First-principles data

crystal; space group; system; method; remark; result; experiment
Cu2CdGeTe2S2; C2; -; r2SCAN; -; "ρ 5.48 g/cc; signed distance to the hull of all other phases (positive above) 41 meV/atom; cohesive energy 3.24 eV atom⁻¹"; -
Au2Ag2Mg7; Imm2; -; r2SCAN; -; "imaginary part of the dielectric constant due to interband transitions at 0.5 eV 138; imaginary part of the dielectric constant due to interband transitions at 0.75 eV 75; imaginary part of the dielectric constant due to interband transitions at 1 eV 41; imaginary part of the dielectric constant due to interband transitions at 1.25 eV 25; imaginary part of the dielectric constant due to interband transitions at 1.5 eV 19; imaginary part of the dielectric constant due to interband transitions at 2 eV 15"; -
Ag2GeO3; Cmc21; -; r2SCAN; signs depend on the cell's orientation; "piezoelectric polarisation per unit strain, e15 -0.01 C m⁻²; piezoelectric polarisation per unit strain, e24 0.07 C m⁻²; piezoelectric polarisation per unit strain, e31 0.48 C m⁻²; piezoelectric polarisation per unit strain, e32 -0.07 C m⁻²; piezoelectric polarisation per unit strain, e33 -1.69 C m⁻²"; -
AgScTe2; P-4m2; -; r²SCAN+rVV10; -; conduction-band effective mass 1.20 m₀; -
CdRb2CsH5; I4/mcm; v_Rb; r²SCAN with HSE06 band edges; further charges may be stable; "zero-phonon transition energy for electron capture by the q = 0 defect 2.93 eV; lattice relaxation energy for electron capture by the 0 charge state 0.63 eV; average phonon energy ⟨ħω⟩ for electron trapping at a defect of charge 0 58 meV; classical energy barrier to non-radiative electron capture by the defect in charge state 0 2.12 eV; PL band maximum ħω_max for radiative capture of a CBM electron in charge state 0 2.30 eV; emission bandwidth at 300 K for electron capture by a center of charge 0 0.50 eV"; -
Zn3MgSe4; I-42m; -; r2SCAN; -; cell volume per atom 23.6 A^3/atom; -
Rh2RuCr; I4/mmm; -; r2SCAN; -; "Cr 3d contribution to N(E_F) in states per eV per Cr atom 0.59; Ru 4d contribution to N(E_F) in states per eV per Ru atom 0.81; Rh 4d contribution to N(E_F) in states per eV per Rh atom 0.49"; -
Bi2TlAu2Rb3; Pm; -; r²SCAN+rVV10; -; "energy above hull (E_hull) 34 meV/atom; cohesive energy 2.56 eV atom⁻¹; ρ 7.38 g/cc; heat of formation with spin-orbit effects included -0.337 eV atom⁻¹"; -
Os3UCe2; R-3m; -; r2SCAN; -; "real part of the dielectric constant at a wavelength of 633 nm 11; imaginary part of the dielectric constant at a wavelength of 633 nm 29"; -
Sb15IF48; Cm; (111)-oriented surface; r²SCAN+rVV10; -; surface energy σ 0.28 J/m^2; -
Cu2BaO3; Cmmm; at 600 K; r2SCAN; -; "frequency at 50% cumulative lattice thermal conductivity 59 cm^-1; frequency at 90% cumulative lattice thermal conductivity 247 cm^-1"; -
Cs3Cu2I5; Pnma; on the r2SCAN+rVV10 structure; HSE06; -; calculated bandgap 3.82 eV; band gap 3.8 eV (single crystal)
film of Ru(10-10) on InGaSb2(100) [zincblende (110)]; -; -; r²SCAN+rVV10; -; "smallest cross-interface atomic separation 2.43 Å; interface dipole Δ 0.57 eV"; -
Nb2SrO6; C2/m; -; r2SCAN; -; "high-frequency relative permittivity 3.85; lattice contribution to the static dielectric constant 10.8; n 1.96; double refraction 0.183; normal-incidence reflectance below the band gap 0.106; electronic contribution to the polarizability 15.4 Å³ per formula unit"; -
ZnPd2Mg8; C2/m; -; r2SCAN; -; "first-neighbor distance r(Mg–Pd) 2.69 Å; first-neighbor distance r(Mg–Zn) 2.78 Å"; -
Hg2ReO5; P-1; -; r²SCAN + SOC; -; "spin-splitting energy ΔE (VB) 0.00 meV; valence-band spin-splitting strength α_v 0.00 eV Å; conduction-band spin splitting Δ_c 0.00 meV; spin-splitting parameter α of the conduction band 0.00 eV Å"; -
Sc2Ni2Ge3; Cmcm; -1.5% biaxial strain in the (001) plane; PET-OMat-S (machine-learned potential); -; "E_strain 4.713 meV/atom; mean in-plane normal stress in the tension-positive convention -3.212 GPa"; -
Mo2MgSi2; P4/mbm; -; r2SCAN; -; "real part of the dielectric constant at a wavelength of 633 nm 19; imaginary part of the dielectric constant at a wavelength of 633 nm 28"; -
Fe2GeO5; P-1; -; r²SCAN+U; -; bulk modulus B_0 143 GPa; -
GaInN2; I-42d; -; r²SCAN + SOC; The undoped crystal's own electrons and holes change the coefficient by 10 μV/K or more up to 10¹⁹ per cm³ at 900 K, and the second set's often at heavier doping and lower temperature too. Those values hang on the gap, and on giving electrons and holes the same relaxation time. r2SCAN usually makes a gap too narrow. HSE06 gives these bands a gap of 1.50 eV; "Seebeck coefficient at zero doping and T = 600 K -492 μV K⁻¹; Seebeck coefficient at zero doping and T = 900 K -307 μV K⁻¹"; -
Zn2Si2SbAs3; C2; -; r2SCAN; -; bulk modulus B_0 71 GPa; -
InBiS3; P21/m; -; r²SCAN+rVV10; -; "elongation of the Wulff shape 1.1; flatness of the minimum-surface-energy crystal shape 1.31; fraction of the Wulff shape covered by the predominant {hkl} family 23 %; Wulff-shape surface energy Σγ_hkl A_hkl/ΣA_hkl 0.43 J/m^2; nanoparticle formation energy (size 5 nm) -0.508 eV atom⁻¹; equilibrium crystal shape (ECS) sphericity Ψ 0.91"; -
CoMo2; I4/mcm; -; r²SCAN + SOC; -; "cobalt orbital moment m_orb for S ∥ c 0.048 μ_B; orbital moment of Co for a-axis magnetisation 0.041 μ_B"; -
BaZn(BO3)F; P-6; holes; HSE06 + SOC; -; "peak thermoelectric power factor per relaxation time at 300 K 16 ×10¹⁰ W/(m K² s); peak thermoelectric power factor per relaxation time at 600 K 32 ×10¹⁰ W/(m K² s); peak thermoelectric power factor per relaxation time at 900 K 36 ×10¹⁰ W/(m K² s)"; -
Cu2AuPd; R3m; -; EAM (force field); -; cell volume per atom 14.2 A^3/atom; -
In2Au3Pd; C2/m; -; r2SCAN; -; ρ × λ (worst axis) 19.1 ×10⁻¹⁶ Ω m²; -
IrNiSbO6; P42nm; -; r²SCAN+U; -; "electron occupation of the 3d subshell per nickel atom 8.2; occupied Ni 3d band centre relative to the VBM -2.75 eV; electron occupation of the 5d subshell per iridium atom 6.4; occupied Ir 5d band centre relative to the VBM -3.92 eV; electron occupation of the 5s subshell per antimony atom 0.7; occupied Sb 5s band centre relative to the VBM -8.79 eV"; -
Rb2CrF6; Fm-3m; -; r²SCAN+U; without LO-TO splitting; ω_max(Γ) 609 cm^-1; -
Cd2SrAs2; P-3m1; +1.6% uniaxial strain along [0001], other dimensions held; r2SCAN; without LO-TO splitting; ω_max(Γ) 163 cm^-1; -
Y6RhPd2; Immm; -; r2SCAN; -; "imaginary part of the dielectric constant due to interband transitions at 0.5 eV 68; imaginary part of the dielectric constant due to interband transitions at 0.75 eV 44; imaginary part of the dielectric constant due to interband transitions at 1 eV 30; imaginary part of the dielectric constant due to interband transitions at 1.25 eV 27; imaginary part of the dielectric constant due to interband transitions at 1.5 eV 27; imaginary part of the dielectric constant due to interband transitions at 2 eV 20"; -
ZnCd2Te3; Cc; H_i, in the growth that favours it most; r²SCAN+rVV10 with HSE06 band edges; -; "formation energy at the VBM for charge state +1 1.16 eV; formation energy at the VBM for charge state -1 3.14 eV"; -
CdBe2Se3; Cmc21; temperature: 300; r²SCAN+rVV10; -; "lattice contribution to the thermal conductivity at 300 K, maximized over direction (Boltzmann equation, r2SCAN functional) 12.32 W m-1 K-1; directionally averaged lattice thermal conductivity κ_l at 300 K for a monoisotopic composition (Peierls–Boltzmann equation, r2SCAN) 11.49 W m-1 K-1; r2SCAN BTE 4ph share of heat-carrying phonon scattering at T = 300 K 9.5 %; mean free path above which phonons carry half of the heat at 300 K (Boltzmann transport, r²SCAN) 393.2 nm; κ_ph,a (300 K, r2SCAN BTE) 9.88 W m-1 K-1; lattice thermal conductivity along the b axis at 300 K (BTE, r2SCAN) 10.96 W m-1 K-1"; -